Q: What does PET-MAD-S 1.6 (machine-learned potential) give for Ca2SO in P4/mmm (remark: doubtful: the cell and its end members may not have kept one structure)?
A: The mixing energy relative to CaO and CaS in the Fm-3m structure is 288.3 meV atom⁻¹.